| formula | space group | system | functional | remark | result |
|---|---|---|---|---|---|
| Rb2KAgF6 | I4/m | - | r²SCAN | - | K quadrupolar coupling constant CQ (absolute value) 0.444 MHz; maximum potassium nuclear quadrupole resonance (NQR) frequency 0.222 MHz; principal component of the electric field gradient at the silver site 0.73 ×10²¹ V/m²; η of the EFG at Ag 0.00 |
| MgAl2SiN4 | I-42m | - | r²SCAN | - | frequency of the most intense Raman mode 679 cm-1; integrated intensity of the strongest Raman line as a percentage of the total 20; average electronic contribution to the dielectric constant 4.22 |
| BaSr₂Al₂As₄ (barium strontium aluminum arsenide) | C2/m, no. 12 | - | r²SCAN+rVV10 | - | principal component of the electric field gradient at the barium site 11.4 ×10²¹ V/m²; η of the EFG at Ba 0.82; Ba quadrupolar coupling constant CQ (absolute value) 65.1 MHz; maximum barium nuclear quadrupole resonance (NQR) frequency 36.0 MHz; principal component of the electric field gradient at the strontium site 4.87 ×10²¹ V/m²; η of the EFG at Sr 0.37 |
| Sr₂CaPbTe₄ (strontium calcium lead telluride) | P2/m, no. 10 | uniaxial [001] strain of +0.5% | GGA-PBEsol | without LO-TO splitting | maximum zone-center phonon frequency (no LO-TO splitting) 175 cm-1 |
| RbBiSe₂ (rubidium bismuth selenide) | R-3m, no. 166 | - | r²SCAN + spin-orbit coupling | - | spin splitting of the valence band 0.00 meV; coefficient α of the SOC-induced valence-band spin splitting 0.00 eV Å; spin splitting ΔCB 0.00 meV; spin-splitting parameter α of the conduction band 0.00 eV Å |
| ordered Mg₀.₂Cd₀.₈O | I4/m, no. 87 | valence-band holes | r²SCAN + spin-orbit coupling | The undoped crystal's own electrons and holes change the coefficient by 10 μV/K or more up to 10¹⁹ per cm³ at 600 K and up to 10²⁰ at 900 K, and the second set's often at heavier doping and lower temperature too. Those values, of which some even have their sign reversed, hang on the gap, and on giving electrons and holes the same relaxation time. r2SCAN usually makes a gap too narrow. HSE06 gives these bands a gap of 1.33 eV | maximum PF/τ at 300 K 45 ×10¹⁰ W/(m K² s); maximum PF/τ at 600 K 80 ×10¹⁰ W/(m K² s); maximum PF/τ at 900 K 98 ×10¹⁰ W/(m K² s) |
| Al4 As6 Ga3 Sb1 | Imm2, no. 44 | neutral Ga-on-Al antisite (site 1 of 4), 28-atom cell, chemical potentials of the pure elements | N12 | - | defect formation energy -0.01 eV |
| CoPt₄Cu₅ intermetallic | P-1, no. 2 | - | r²SCAN | - | cell volume per atom 13.2 A^3/atom |
| magnesium niobate | C2/m, no. 12 | - | N12 | doubtful: the cells may differ in a second way, such as a distortion that only some of them made, so their differences needn't come from the stated change | one-third of the trace of the high-frequency dielectric tensor 4.283 |
| As2 Bi1 Te1 Y4 | P2/m, no. 10 | - | r²SCAN+rVV10 | - | density of states at the Fermi level 0.26 per eV per atom |
| As1 In3 S2 | Immm, no. 71 | at the lattice parameters of Sc₃AsS₂ | r²SCAN | - | lowest zone-centre optic mode frequency (negative when imaginary) 78.39 cm-1 |
| Rb₃ScNp₂S₆ (rubidium scandium neptunium sulfide) | C2/m, no. 12 | - | HSE | - | calculated VBM–CBM gap 1.36 eV |
| Pt₄Cu₅Al₃ intermetallic | P3m1, no. 156 | at the lattice parameters of Ag₄Cu₅Al₃ | r²SCAN | - | nearest-neighbor distance averaged over all atoms 2.547 angstrom; first-shell ⟨d⟩ at the Pt site 2.800 angstrom |
| La6MoO12 | R-3 | - | r²SCAN | - | root-mean-square displacement of La along one axis at 298 K 0.073 angstrom; root-mean-square displacement of Mo along one axis at 298 K 0.064 angstrom; root-mean-square displacement of O along one axis at 298 K 0.090 angstrom |
| Cd2SePo | I-42d | - | r²SCAN | - | bulk modulus 42 GPa |
| Bi1 O1 S2 Sm1 | P4/nmm, no. 129 | - | HSE | 4f levels left out | calculated VBM–CBM gap 1.15 eV |
| K₄Fe₂O₅ (potassium iron oxide) | P2₁/c, no. 14 | absolute temperature 300 K | r²SCAN+U | - | frequency below which phonons contribute 50% of κL 48 cm-1; frequency below which phonons contribute 90% of κL 184 cm-1 |
| K₂CeYTe₄ (potassium cerium yttrium telluride) | P2/m, no. 10 | - | r²SCAN+rVV10 | - | average Bader volume of K 22.4 Å3; average Bader volume of Ce 22.8 Å3; average Bader volume of Y 16.9 Å3; average Bader volume of Te 51.6 Å3 |
| tetragonal MoO₂(100)/cubic SrO(100) stack | - | - | r²SCAN+rVV10 | this method failed a lab check: work of separation | work per unit area to separate the interface into two free surfaces 0.537 J m⁻² |
| CaU₂O₇ (calcium uranium oxide) | R-3m, no. 166 | - | r²SCAN shifted to the HSE06 gap | - | refractive index perpendicular to the c axis at 589 nm 2.67; RI at 589 nm (along c) 2.54 |
| CaNi2Si | R-3m | - | r²SCAN | - | ε″ (interband, 3 eV) 9.0; ε″ (interband, 5 eV) 5.5 |
| Sc₂ZrSi₂ (scandium zirconium silicide) | P4/mbm, no. 127 | - | r²SCAN | - | cell volume per atom 19.2 A^3/atom |
| Cs₄TlBr₅ (cesium thallium bromide) | I4, no. 79 | - | r²SCAN+rVV10 shifted to the HSE06 gap | - | static refractive index n(0) 1.72; ion-clamped dielectric constant 2.96; refractive index at a wavelength of 589 nm 1.76; static electronic birefringence 0.001; birefringence at a wavelength of 589 nm 0.003; Abbe value 26 |
| Ho2CdS4 | Fd-3m | - | r²SCAN+rVV10 | - | bulk modulus 72 GPa |
| Co₂NiIn₂ intermetallic | R3m, no. 160 | - | HSE | - | formation energy from the elements -0.07 eV/atom |
| Pb2IrO6 | Pnnm | - | r²SCAN | - | formation energy from the elements -0.96 eV/atom |
| SrMn₇O₈ (strontium manganese oxide) | P2₁, no. 4 | - | r²SCAN+U | - | crystallographic density Dx 4.49 g/cm3 |
| ordered ZnGa₁.₅Al₀.₅ | P2₁/m, no. 11 | - | r²SCAN | - | mean net atomic charge of Zn from Bader analysis -0.08 e; mean net atomic charge of Ga from Bader analysis -0.27 e; mean net atomic charge of Al from Bader analysis 0.98 e |
| CrTaN₂ (chromium tantalum nitride) | R-3m, no. 166 | - | r²SCAN | - | bulk modulus 300 GPa |
| TiVMnCo intermetallic | P4mm, no. 99 | - | r²SCAN + spin-orbit coupling | - | orbital magnetic moment of cobalt with spins along the a axis 0.035 μ_B |
| O₆₆.₆₇Si₁₆.₆₇Zr₁₆.₆₇ glass | - | - | r²SCAN+rVV10 | a learned potential made the glass; this method failed its lab check; its conductivities tend to be low | κAF at 100 K 0.397 W/mK; κAF at 150 K 0.542 W/mK; κAF at 200 K 0.643 W/mK; κAF at 250 K 0.716 W/mK; κAF at 400 K 0.844 W/mK; κAF at 500 K 0.889 W/mK |
| Hf₃MoB₄ (hafnium molybdenum boride) | Pm, no. 6 | - | r²SCAN | - | second-order elastic constant C11 378 GPa; second-order elastic constant C12 128 GPa; second-order elastic constant C13 123 GPa; second-order elastic constant C22 483 GPa; second-order elastic constant C23 120 GPa; second-order elastic constant C33 436 GPa |